First-principles data

Cs2GeCl5Br [I4mm] by r²SCAN -> electron effective mass 0.62 electron masses
K3Sb4O10(BO3) [P-1] by r²SCAN -> electron effective mass 0.44 electron masses
Cs2SrH2F2 [I4/mmm] by r2SCAN+rVV10 -> electron effective mass 0.58 electron masses
Ba2CaF6 [Immm] by optB88-vdW -> electron effective mass 0.50 electron masses
Sc4S3Te3 [Cm] by rev-vdW-DF2 (remark: doubtful: the gap is so narrow that the bands may be inverted) -> electron effective mass 0.54 electron masses
Cs3RbPd2TeSe3 [P1] by r²SCAN (remark: doubtful) -> electron effective mass 0.79 electron masses
Cs3Rb2Cl3F2 [I4/mmm] by r2SCAN+rVV10 -> electron effective mass 0.48 electron masses
nickel(II) niobate [C2/m] by r2SCAN+U -> electron effective mass 1.50 electron masses
RbKZnO2 [I4mm] by AK13 -> electron effective mass 1.19 electron masses
Au2InAsSe4 [I-4], on the lattice of Au2GaAsSe4 by mBJ -> electron effective mass 0.33 electron masses
C18H16N2PtS2 [Cc] by r2SCAN+rVV10 -> electron effective mass 20.00 electron masses
GaTe [C2/m] by r2SCAN+rVV10 -> electron effective mass 0.37 electron masses
RbLi2BrCl2 [Immm] by HSE -> electron effective mass 0.40 electron masses
Li4CaB10O16(OH)4 [Pnc2] by r²SCAN -> electron effective mass 0.82 electron masses
Fr2V3O8 [P4bm] by r2SCAN+U -> electron effective mass 10.00 electron masses
CsRbSrS2O8 [R3m] by LDA -> electron effective mass 0.47 electron masses